{"compound": "Ca12Pt7", "space_group": "Im-3", "method": "DFT (r2SCAN)", "unit-cell volume (38 atoms) [Å³]": 1024, "volume per atom [Å³]": 26.96}
{"compound": "Fr2RbHgF6", "space_group": "Fm-3m", "method": "DFT (r2SCAN)", "conventional cell volume [Å³]": 896.0, "number of atoms in the cell": 40}
{"compound": "GdHfRu6B4", "space_group": "Pmmm", "method": "DFT (r2SCAN)", "unit cell volume (Z = 1) [Å³]": 154.0}
{"compound": "CsLiAg2Br4", "space_group": "I222", "method": "mBEEF", "unit cell volume (16 atoms) [Å³]": 562.6}
{"compound": "CrRh2", "space_group": "P63/mmc", "method": "DFT (r2SCAN)", "unit cell volume (Z = 2) [Å³]": 81.00, "volume per atom [Å³]": 13.50}
{"compound": "Na2MoCl6", "space_group": "P-31m", "method": "DFT-PBEsol", "cell volume (9 atoms) [Å³]": 215.5}
{"compound": "MnBe2", "space_group": "P63/mmc", "method": "DFT (r2SCAN)", "volume of the unit cell (Z = 4) [Å³]": 112.2}
{"compound": "Tb2Pd3CuP4", "space_group": "C222", "method": "DFT (r2SCAN)", "unit cell volume (20 atoms) [Å³]": 322.8}
{"compound": "Cd2PbSe2Te", "space_group": "P3m1", "method": "DFT-PBEsol", "unit cell volume [Å³]": 197.3, "number of formula units Z": 1, "volume per atom [Å³]": 32.89}
{"compound": "BaLuF5", "space_group": "P4/mmm", "method": "DFT-PBEsol", "cell volume V (Z = 1) [Å³]": 94.76, "volume per atom [Å³]": 13.54}
{"compound": "TiIr3O8", "space_group": "R-3", "method": "DFT (r2SCAN)", "volume of the unit cell (hexagonal axes, 36 atoms) [Å³]": 347.8}
{"compound": "Ag2CuVTe4", "space_group": "P-42m", "method": "DFT (r2SCAN)", "unit cell volume [Å³]": 241.5, "number of formula units Z": 1}